## Cu2ZnSnS3Se in Cc
SG4 results
density of states within about 0.4 eV of the Fermi level: 0.298 states/eV per atom

## AlInNTi₂ in No. 10, superlattice with 1/1 periodicity
DFT-r2SCAN results
density of states within about 0.4 eV of the Fermi level: 0.483 states/eV per atom

## Pd2Se3 in R-3c, neutral Pd-on-Se antisite, 30-atom cell
DFT-r2SCAN results
density of states within about 0.4 eV of the Fermi level: 0.512 states/eV per atom

## B₂CoMn in No. 26, at 6 GPa
DFT-HSE06 results
remark: doubtful: the cell isn't fully relaxed
density of states within about 0.4 eV of the Fermi level: 0.238 states/eV per atom
spin polarisation near the Fermi level: -15.46 %
largest spin moment on one atom: 3.325 μB